Computed values

Calculations on Sr2AgPd3Al4 (P-4m2, #115) with DFT-PBEsol yield a unit cell volume (10 atoms) of 200.8 Å³.
Calculations on Zr6C5 (C2/m, #12) with DFT-PBEsol yield a unit cell volume of 306.8 Å³, a number of formula units Z of 2 and a volume per atom of 13.95 Å³.
With DFT-r2SCAN, we obtain for Ca3ZrPd4 (P4/mmm, #123) a unit cell volume (8 atoms) of 167.8 Å³.
With DFT-PBEsol, we obtain for Ti3Pt12Cu (P4/mmm, #123) a unit cell volume of 234.3 Å³ and a number of atoms in the cell of 16.
With DFT-r2SCAN, we obtain for Na3InP2 (Ibam) a unit cell volume (Z = 4) of 592.4 Å³ and a volume per atom of 24.68 Å³.
With DFT-r2SCAN, we obtain for LuRe2CP (Cmcm) a unit cell volume (Z = 4) of 295.2 Å³.
Calculations on kagome Fe3Sn2 with r2SCAN+rVV10 yield a unit cell volume (hexagonal axes, 30 atoms) of 483.6 Å³.
Calculations on CoCuAl (P3m1, #156) with DFT-PBEsol yield a unit cell volume (3 atoms) of 35.78 Å³ and a volume per atom of 11.93 Å³.
With DFT-r2SCAN, we obtain for rhombohedral BaTiO3 a unit cell volume (hexagonal axes) of 195.4 Å³, a number of formula units Z of 3 and a volume per atom of 13.03 Å³.
Calculations on SnPb5SiC (I-4) with DFT-PBEsol yield a unit cell volume (Z = 2) of 490.9 Å³.
With DFT-r2SCAN, we obtain for CaCoSn3 (I4mm, #107) a unit cell volume (10 atoms) of 233.9 Å³.
With DFT-r2SCAN, we obtain for In2B4N3P3 (C222, #21) a unit cell volume (24 atoms) of 283.0 Å³ and a volume per atom of 11.79 Å³.
With HSE06+D3, we obtain for CdAlAsSe (R3m) a unit cell volume (hexagonal axes) of 293.6 Å³ and a number of atoms in the cell of 12.
With DFT-r2SCAN, we obtain for Sr2Ca2Mg2As3P (Cm, #8) a unit cell volume of 522.4 Å³ and a number of formula units Z of 2.
Calculations on In3Al3N4P2 (Cm, #8) with vdW-DF-C09 yield a unit cell volume of 379.5 Å³ and a number of atoms in the cell of 24.
Calculations on LiYGe (P-62m) with DFT-r2SCAN yield a unit cell volume of 184.1 Å³ and a number of atoms in the cell of 9.
With DFT-r2SCAN, we obtain for TlSbF6 (R-3) a unit cell volume (hexagonal axes, 24 atoms) of 387.1 Å³.
With SevenNet-0 (machine-learned potential), we obtain for PbTaTe3 (P63/mmc, #194) (remark: doubtful: it relaxed to a cell whose proportions differ from the given one's by over 8%) a unit cell volume (Z = 2) of 302.0 Å³.
With PET-OMAD-S (machine-learned potential), we obtain for Ga2AlB2Sb5 (R3m) a unit cell volume (hexagonal axes) of 721.7 Å³ and a number of formula units Z of 3.
With DFT-r2SCAN, we obtain for Re2B (P63/mmc, #194) a unit cell volume (6 atoms) of 71.76 Å³.
With PET-OMat-S (machine-learned potential), we obtain for CoAl7 (P-6m2, #187) a unit cell volume of 123.4 Å³ and a number of formula units Z of 1.
With DFT-r2SCAN, we obtain for PbVTeO6 (P-31c, #163) a unit cell volume of 248.9 Å³ and a number of formula units Z of 2.
With DFT-PBEsol, we obtain for Ba2PbGeF12 (C2/m) a unit cell volume (Z = 2) of 474.4 Å³ and a volume per atom of 14.83 Å³.
Calculations on IrRh2P3I5Cl (Cm, #8) with r2SCAN+D3(BJ) yield a unit cell volume of 596.6 Å³ and a number of formula units Z of 2.
With r2SCAN+rVV10, we obtain for CdZn2O3 (Imm2, #44) a unit cell volume (Z = 2) of 155.6 Å³ and a volume per atom of 12.97 Å³.
With DFT-PBEsol, we obtain for SrMg2Zr3N6 (C2/m) a unit cell volume of 301.0 Å³ and a number of atoms in the cell of 24.
With DFT-PBE, we obtain for DyNiB4 (I4/mmm) a unit cell volume of 481.9 Å³ and a number of formula units Z of 8.
Calculations on ordered LaSb0.25As0.75 (Pm-3m, #221) with PET-OMAD-S (machine-learned potential) yield a unit cell volume of 243.6 Å³ and a number of atoms in the cell of 8.
Calculations on YAuC2 (Amm2, #38) with DFT (LDA) (remark: doubtful: it relaxed to a cell whose proportions differ from the given one's by over 8%) yield a unit cell volume (8 atoms) of 110.2 Å³.
With DFT-PBEsol, we obtain for Ag4SO (P-43m, #215) a unit cell volume (6 atoms) of 125.0 Å³.
With DFT-PBEsol, we obtain for CaMg2Ni3H9 (P-3m1, #164) a unit cell volume (Z = 1) of 114.6 Å³ and a volume per atom of 7.637 Å³.
With PBE+U, we obtain for MgZn5Se3Te3 (P3m1, #156) a unit cell volume (Z = 1) of 323.0 Å³.